With rVV10, we obtain for 2H-tungsten telluride a cell volume (6 atoms) of 159.7 Å³ and a volume per atom of 26.62 Å³.
With r2SCAN, we obtain for titanium monocarbide (space group P-6m2, No. 187) a unit cell volume (2 atoms) of 21.50 Å³.
With PBE, we obtain for AuBaIn (space group P-62m, No. 189) a cell volume V (9 atoms) of 271.1 Å³ and a volume per atom of 30.12 Å³.
Calculations on potassium aluminium molybdate (space group P-3m1, No. 164) with PBE yield a volume of the unit cell of 199.7 Å³ and a number of formula units Z of 1.
With r2SCAN, we obtain for NaNbSe2 (space group P63/mmc, No. 194) a cell volume (8 atoms) of 162.9 Å³.
Calculations on NaRuS3 (space group R-3) with PBEsol yield a unit cell volume (hexagonal axes, 30 atoms) of 608.0 Å³.
Calculations on ordered Cd0.6Zn0.4S (space group C2, No. 5) with r2SCAN+rVV10 yield a unit-cell volume (20 atoms) of 451.0 Å³.
Calculations on AlB2N3 (space group Cmcm) with rev-vdW-DF2 yield a unit cell volume of 251.2 Å³ and a number of atoms in the cell of 24.
Calculations on Pt5Zn3 (space group R-3m, No. 166) with r2SCAN yield a volume of the conventional unit cell (hexagonal axes) of 350.7 Å³, a number of atoms in the cell of 24 and a volume per atom of 14.61 Å³.
With r2SCAN, we obtain for C4Ta3Ti (space group Pm-3m, No. 221) a unit cell volume of 87.12 Å³ and a number of atoms in the cell of 8.
Calculations on AlF6La (space group Fm-3m, No. 225) with PBEsol yield a unit cell volume of 564.5 Å³, a number of atoms in the cell of 32 and a volume per atom of 17.64 Å³.
With r2SCANh, we obtain for IrNbO32Sr16Ti6 (space group P-1, No. 2) a volume of the conventional unit cell of 763.8 Å³ and a number of formula units Z of 1.
Calculations on C4Nb5Zr (space group P3m1, No. 156) with r2SCAN yield a cell volume of 137.8 Å³ and a number of atoms in the cell of 10.
With PBEsol, we obtain for Hg3PbS4 (space group I-42m, No. 121) a cell volume V of 438.5 Å³ and a number of atoms in the cell of 16.
Calculations on AlAsB3P3 (space group Amm2, No. 38) with r2SCAN yield a conventional cell volume (Z = 2) of 230.5 Å³.
Calculations on B7NP6 (space group R3m, No. 160) with PBEsol yield a unit cell volume (hexagonal axes) of 452.9 Å³ and a number of atoms in the cell of 42.
Calculations on elemental phosphorus (space group P42/mnm, No. 136) with MACE-MPA-0+D3(BJ) (machine-learned potential) (remark: doubtful: it relaxed to a cell whose proportions differ from the given one's by over 8%) yield a volume of the unit cell of 64.92 Å³, a number of atoms in the cell of 4 and a volume per atom of 16.23 Å³.
Calculations on In12ScY3 (space group P4/mmm, No. 123) with r2SCAN yield a cell volume of 385.1 Å³ and a number of atoms in the cell of 16.
Calculations on AlGa2N4Y (space group Pm, No. 6) with LDA yield a cell volume V (Z = 1) of 98.46 Å³.
Calculations on Bi4Ni (space group P4/nbm, No. 125) with r2SCAN+rVV10 yield a unit cell volume (Z = 2) of 267.7 Å³.
With r2SCAN+rVV10, we obtain for HgMg3Te4 (space group P-43m, No. 215) a unit-cell volume of 269.7 Å³ and a number of formula units Z of 1.
Calculations on NaAlSe2 (space group I4/mcm) with PBE yield a unit cell volume of 378.7 Å³ and a number of formula units Z of 4.
With PBEsol, we obtain for Ge4SnTe5 (space group I4/mmm, No. 139) a unit cell volume of 562.3 Å³ and a number of formula units Z of 2.
With LDA, we obtain for h-scandium mononitride a cell volume V of 51.34 Å³ and a number of formula units Z of 2.
With PBEsol, we obtain for ordered Ba0.5Sr0.5Te2O6 (space group Amm2, No. 38) a cell volume V of 517.7 Å³ and a number of atoms in the cell of 36.
Calculations on Al2InO6Y (space group R32, No. 155) with PBE yield a unit cell volume (hexagonal axes, 30 atoms) of 311.0 Å³.
Calculations on Cd3Hg2Se5 (space group R3m, No. 160) with PET-OMat-S (machine-learned potential) yield a conventional cell volume (hexagonal axes) of 908.2 Å³ and a number of formula units Z of 3.
Calculations on MgPbSn (space group Fmmm) with r2SCAN yield a cell volume V (Z = 8) of 634.5 Å³.
With r2SCAN, we obtain for BaThO3 (space group R-3c) a unit-cell volume (hexagonal axes, Z = 6) of 551.4 Å³.
Calculations on Hf5C4O (space group Immm) with r2SCAN yield a cell volume V (Z = 2) of 247.7 Å³ and a volume per atom of 12.38 Å³.
Calculations on RhB2 (space group Pmmn) with r2SCAN yield a volume of the conventional unit cell (Z = 2) of 55.14 Å³.
Calculations on CMoNTa (space group P3m1, No. 156) with PET-MAD-S 1.6 (machine-learned potential) yield a unit cell volume (4 atoms) of 43.62 Å³.